crystal, symmetry, case, method, result, observed
PbICl, P4/nmm, -, r2SCAN+rVV10, density 6.74 g/cm³; cohesive energy 3.05 eV/atom, -
Cs2HfOSe2, "Cmcm, No. 63", -, r2SCAN+rVV10, density 5.29 g/cm³; cohesive energy 4.71 eV/atom, -
LaPtGe, I41md, -, r²SCAN, density 9.76 g/cm³; energy above competing phases -69 meV/atom; cohesive energy 5.70 eV/atom; states at Fermi level 0.57 per eV per atom, -
IrCu2, "I4/mmm, No. 139", -, r²SCAN, density 14.09 g/cm³; mean distance to the nearest neighbour 2.565 Å; lattice constant a 2.629 Å; lattice constant c 10.88 Å; mean distance from the Ir site to its 12 nearest neighbours 2.631 Å, -
MnZn2As2, "P-3m1, No. 164", -, r²SCAN, density 5.99 g/cm³; cohesive energy 2.63 eV/atom, -
NbPSe, "Immm, No. 71", -, r2SCAN+rVV10, density 6.44 g/cm³; energy above competing phases 40 meV/atom; cohesive energy 5.20 eV/atom; states at Fermi level 0.36 per eV per atom, -
Ag2InGe, "P4/mmm, No. 123", -, r²SCAN, density 8.732 g/cm³; mean distance to the nearest neighbour 2.970 Å; lattice constant a 4.200 Å; lattice constant c 4.347 Å; mean distance from the Ge site to its 12 nearest neighbours 3.005 Å, -
K3AlNb2O8, P-3m1, -, r²SCAN, density 3.61 g/cm³; cohesive energy 5.66 eV/atom, -
Mn2PtTe3I2, "P-3m1, No. 164", -, r2SCAN+rVV10, density 6.56 g/cm³; energy above competing phases 47 meV/atom; cohesive energy 3.49 eV/atom, -
KAuPo, Pmma, -, r2SCAN+rVV10, density 7.13 g/cm³; energy above competing phases 10 meV/atom; cohesive energy 2.98 eV/atom, -
LaHS, P63/mmc, -, r2SCAN+rVV10, density 5.31 g/cm³; energy above competing phases -107 meV/atom; cohesive energy 5.09 eV/atom, -
InNbS2, P-6m2, -, r²SCAN, density 5.41 g/cm³; energy above competing phases -25 meV/atom; cohesive energy 4.73 eV/atom; states at Fermi level 0.38 per eV per atom, -
lead bromide iodide (PbIBr), "Pnma, No. 62", -, rev-vdW-DF2, density 6.78 g/cm³; energy above competing phases 2 meV/atom, -
PtSbAs, "P2_13, No. 198", -, PBE, density 10.36 g/cm³; energy above competing phases 17 meV/atom; cohesive energy 4.21 eV/atom; states at Fermi level 0.03 per eV per atom, -
HfNCl, R-3m, -, r2SCAN+D4, density 7.34 g/cm³; energy above competing phases -158 meV/atom, -
lithium indium chloride (Li3InCl6), "Fmmm, No. 69", -, PBEsol, density 2.79 g/cm³, -
fluorite-type PtGa2, "Fm-3m, No. 225", (110) in-plane biaxial strain of -2%, PBEsol, density 10.88 g/cm³; mean distance to the nearest neighbour 2.539 Å; shortest distance from Ga to its first shell of neighbours 2.539 Å; longest distance from Ga to its first shell of neighbours 2.564 Å; strain normal to the (110) plane 2.523 %, -
Ti5CuSn3, "P6_3/mcm, No. 193", -, LDA, density 7.24 g/cm³; states at Fermi level 0.94 per eV per atom, -
PbB2O3F2, P31m, -, r2SCAN+rVV10, density 6.40 g/cm³; energy above competing phases -22 meV/atom; cohesive energy 5.89 eV/atom, -
Th2BrCl7, Imm2, -, r2SCAN+rVV10, density 3.68 g/cm³; energy above competing phases 264 meV/atom; cohesive energy 4.59 eV/atom, -
brannerite-type manganese metavanadate, "C2/m, No. 12", -, r2SCAN+U+rVV10, density 4.22 g/cm³; energy above competing phases -33 meV/atom, -
filled skutterudite ThFe4P12, -, -, r²SCAN, density 5.83 g/cm³; energy above competing phases -38 meV/atom; cohesive energy 4.44 eV/atom, -
LuYAl2O6, "Pmc2_1, No. 26", -, r²SCAN, density 6.84 g/cm³; energy above competing phases 10 meV/atom; cohesive energy 6.89 eV/atom, -
AlGe2Se, "P-3m1, No. 164", -, optB86b-vdW, density 4.30 g/cm³; energy above competing phases 16 meV/atom, -
2D layered perovskite cesium antimony iodide, -, -, r2SCAN+rVV10, density 4.70 g/cm³; energy above competing phases -46 meV/atom; cohesive energy 2.53 eV/atom, -
gadolinium oxyhydroxide (GdO(OH)), "P4/nmm, No. 129", -, r²SCAN, density 7.45 g/cm³; energy above competing phases 135 meV/atom; cohesive energy 5.66 eV/atom, -
(C4H8O2)(Br2), "C2/m, No. 12", -, vdW-DF2, density 2.19 g/cm³, -
MgHgSn2S4, "I-42m, No. 121", -, r²SCAN, density 5.67 g/cm³; energy above competing phases 256 meV/atom; cohesive energy 3.03 eV/atom; states at Fermi level 0.04 per eV per atom, -
TbMg2Ru, "P4mm, No. 99", -, r²SCAN, density 6.13 g/cm³; states at Fermi level 0.442 per eV per atom, -
NaSrFeF6, "P-31c, No. 163", -, r2SCAN+U, density 3.48 g/cm³; energy above competing phases 9 meV/atom, -
Ba4MnNbO8, Cmmm, -, r2SCAN+U, density 6.17 g/cm³; energy above competing phases -42 meV/atom, -
strontium hexaferrite (SrFe12O19), "P6_3/mmc, No. 194", -, r2SCAN+U, density 5.07 g/cm³; energy above competing phases 1 meV/atom, "density 5.1 g/cm³ (magnetoplumbite, 298 K)"